Calculated properties

- amorphous Y2O3, Hf on Y's site, mean over sites: HSE06 (remark: this method failed its lab check; a learned potential made the glass; the carrier often lies away from the defect) (0/+) charge transition level above the VBM 4.59 eV, (0/+) charge transition level below the CBM 0.61 eV, (-/0) charge transition level above the VBM 4.68 eV, (-/0) charge transition level below the CBM 0.51 eV, (-/+) charge transition level above the VBM 4.64 eV, (-/+) charge transition level below the CBM 0.56 eV
- Zr6Fe7 in R-3m, No. 166: r2SCAN net magnetization 0.00 Bohr magnetons per atom
- MgHf2Pt2 in P4/mbm, No. 127: r2SCAN wavelength at the reflectance minimum 420 nm, reflectivity at the dip wavelength 44 %
- BaCoF4 in Cmc21, No. 36: r2SCAN m_spin(Co) 2.57 μ_B; vs lab value: ordered moment 3.4 μB (for Co, 4.7 K)
- NiSnTe in Pmn21, No. 31: r2SCAN bulk elastic modulus 86 GPa
- BaCdAsF in P4/nmm, No. 129: r2SCAN avg. on-site spring constant k of Ba 82 N/m, avg. on-site spring constant k of Cd 71 N/m, avg. on-site spring constant k of As 90 N/m, avg. on-site spring constant k of F 54 N/m
- K3WS4 in I-43m: HSE06 enthalpy of formation -0.99 eV atom⁻¹
- C15H8ClN2O3Re in C2/m, No. 12: r2SCAN+rVV10 average QTAIM atomic volume of N 12.1 Å^3, average QTAIM atomic volume of H 6.4 Å^3, average QTAIM atomic volume of Re 13.7 Å^3, average QTAIM atomic volume of C 10.2 Å^3, average QTAIM atomic volume of O 18.7 Å^3, average QTAIM atomic volume of Cl 35.7 Å^3
- ScPd4Ga in C2/m, No. 12: r2SCAN imaginary dielectric function ε2 (interband only) at 0.5 eV 28, imaginary dielectric function ε2 (interband only) at 0.75 eV 44, imaginary dielectric function ε2 (interband only) at 1 eV 36, imaginary dielectric function ε2 (interband only) at 1.25 eV 28, imaginary dielectric function ε2 (interband only) at 1.5 eV 21, imaginary dielectric function ε2 (interband only) at 2 eV 18
- BaPt(AsO4)2 in P-3, No. 147, evaluated at temperature T = 300 K: r2SCAN lattice thermal conductivity κL in the a direction 2.5 W/(m K), κ_lat (b axis) 2.5 W/(m K), LTC along the c-axis 1.3 W/(m K)
- Sc2PBi in P63/mmc, No. 194, As substituting for Bi, substitution level 1/8: OFR2 (remark: doubtful: it includes the strain energy of another functional's geometry) substitutional energy -1.14 eV
- Ba2Ni2ClF7 in P21/m, No. 11: HSE06 max abs(m) in Ni atomic spheres 1.73 μ_B
- LuNiGe3 in Cmmm, No. 65: r2SCAN N(EF) 0.25 per eV per atom
- W2CoAl3 in R-3m: OFR2 average DOS within approximately ±0.2 eV of the Fermi level 0.302 states/eV per atom
- Sr4LaPt2 in C2/c, No. 15, (311) surface plane: r2SCAN work function 2.47 eV
- Cu2MnSiS4 in I-42m, No. 121, evaluated at temperature T = 300 K: r2SCAN lattice thermal conductivity κL in the a direction 5.7 W/(m K), κ_lat (b axis) 5.7 W/(m K), LTC along the c-axis 5.3 W/(m K)
- Zr2TaSi2 in P4/mbm, No. 127: r2SCAN D(EF) with spin-orbit interaction 0.36 per eV per atom, cohesive energy including spin-orbit coupling 6.48 eV atom⁻¹
- Ti2Cu4Zn in Immm, No. 71: r2SCAN unscreened Drude plasma energy 4.56 eV, minimum unscreened plasma energy over polarizations 2.60 eV, energy of the lowest plasmon mode 14.17 eV, plasmonic figure of merit −ε′/ε″ at 633 nm 0.36, solar energy absorption of an opaque layer 36 %, daylight transmittance of a 10 nm film 23 %
- TlCuO in R-3c, No. 167, temperature: 300: Boltzmann equation in PET-MAD, on a structure that the potential relaxed and DFT didn't mean relative phonon linewidth at 300 K (BTE, machine-learning potential) 22.00 %
- Sr2Ni3Zn2 in C2/m, No. 12: r2SCAN energy width ΔE of the hyperbolic window 0.00 eV, average interband dielectric loss factor ε″ over the 800–2500 nm band 33
- Rb2LuScS4 in P-3m1, No. 164: r2SCAN+rVV10 shifted to the HSE06 gap energy at which direct absorption first reaches 1 per micrometre 3.80 eV, computed absorption onset relative to the band gap 0.83 eV, energy at which direct absorption first reaches 10 per micrometre 3.91 eV, direct-transition absorption coefficient α(589 nm) 0.00 per μm, ideal solar conversion efficiency of a 0.5 micron thick PV cell without phonon-assisted absorption 0.2 %
- pyrite-type GeN2: r2SCAN with HSE06 band edges p-type Fermi-level pinning energy relative to the valence band maximum -0.66 eV, n-type doping limit (E_CBM − EF) 1.06 eV
- amorphous Ti0.5La0.28Ge0.13Ta0.09Ox: r2SCAN+rVV10 (remark: a learned potential made the glass) mass density 5.175 g/cc, elastic modulus 88.635 GPa, average cation CN 5.947, average distance between bonded atoms 2.135 angstrom, formation energy per atom (E_form) -3.238 eV atom⁻¹
- HoAsO4 in I41/amd, No. 141, evaluated at temperature T = 300 K: r2SCAN κL along a in a single 100 nm grain 6.3 W/(m K), κL along b in a single 100 nm grain 6.3 W/(m K), intragrain lattice thermal conductivity along c for a grain size of 100 nm 7.7 W/(m K)
- SrAg2MnV2O8 in C2/c, No. 15: r2SCAN+U first-neighbor distance r(V–O) 1.69 angstrom, first-neighbor distance r(Mn–O) 2.12 angstrom, first-neighbor distance r(Ag–O) 2.26 angstrom, first-neighbor distance r(Sr–O) 2.53 angstrom
- HfIr2 in C2/m, No. 12: r2SCAN mean Bader charge on hafnium atoms 1.81 e, mean Bader charge on iridium atoms -0.91 e
- orthorhombic BaSi2O5, Al substituting for Si: r2SCAN with HSE06 band edges no. of unpaired electrons for defect charge +1 0.00, no. of unpaired electrons for defect charge 0 1, no. of unpaired electrons for defect charge -1 0.00
- Ta2MoO8 in Cmmm, No. 65: LAK computed band gap 0.17 eV
- Ca7Ni12MnO32 in Cm, No. 8: HSE06 enthalpy of formation -1.45 eV atom⁻¹
- Ba2MnTaS6 in Fm-3m, No. 225: r2SCAN largest magnetic moment from the spin density integrated over an atomic sphere 3.82 μ_B
- TiNb2Al2 in P4/mbm, No. 127: r2SCAN computed band gap 0.00 eV
- KCaCrF6 in P-31c, No. 163: r2SCAN+U VB1–VB2 splitting in the spin channel of the VBM 0.00 eV, E_VBM − E_VBM(opposite spin) 2.32 eV